First-principles data

Hf3PtS7Se [P3m1, #156]; SCAN; hole conductivity effective mass (directional harmonic mean) 0.319 m0
MgZn2InGaO6 [Pm, #6], (001)-plane biaxial strain: +1.5%; r²SCAN; hole conductivity effective mass (directional harmonic mean) 1.005 m0; energy difference ΔE with respect to the unstrained lattice 4.813 meV per atom; direction-averaged in-plane stress σ_ip (positive for tension) 4.324 GPa
Ga3N2P [R32]; HSE12s (remark: doubtful); hole conductivity effective mass (directional harmonic mean) 1.910 m0
CsKLi2Se2 [P4mm]; r²SCAN; hole conductivity effective mass (directional harmonic mean) 0.977 m0
Ga2Al2Te3Se3 [P1]; HSE; hole conductivity effective mass (directional harmonic mean) 0.566 m0; energy relative to the composition-weighted average of GaAlTe3 and GaAlSe3 in their Cc forms 30.59 meV per atom
Na2LiWO3Br3 [R3]; HLE16 (remark: doubtful); hole conductivity effective mass (directional harmonic mean) 1.408 m0
VIrSi [F-43m, #216]; r²SCAN (remark: doubtful); hole conductivity effective mass (directional harmonic mean) 0.854 m0
Sc3AlO6 [R-3, #148]; r²SCAN; hole conductivity effective mass (directional harmonic mean) 2.017 m0
Li2LaBiTe4 [P2/m]; r²SCAN; hole conductivity effective mass (directional harmonic mean) 0.301 m0
Mg2Ag4Si2SeS7 [Pm]; r²SCAN (remark: doubtful); hole conductivity effective mass (directional harmonic mean) 0.859 m0
SrAuO2 [C2/m, #12], uniaxial strain ∥ [010]: -1.5%; mBJ; hole conductivity effective mass (directional harmonic mean) 0.813 m0
InAl2P2As [Cm, #8]; r²SCAN; hole conductivity effective mass (directional harmonic mean) 0.309 m0
strontium thioindate [I422, #97]; EV93; hole conductivity effective mass (directional harmonic mean) 1.045 m0
In3GaTe2S2 [Cm, #8]; HSE06+D3(BJ); hole conductivity effective mass (directional harmonic mean) 0.342 m0; shear modulus (VRH average) 15.25 GPa; polycrystalline Young's modulus (Hill) 38.93 GPa; maximum zone-centre phonon frequency ω_max of the modelled cell 307.6 cm⁻¹; Poisson's ratio (Voigt–Reuss–Hill average) 0.276
C10H5ClF2P2OS [P-1, #2]; rVV10 (remark: doubtful); hole conductivity effective mass (directional harmonic mean) 3.060 m0
Cs2Cd2SPo2 [C2/m]; mBEEF; hole conductivity effective mass (directional harmonic mean) 0.429 m0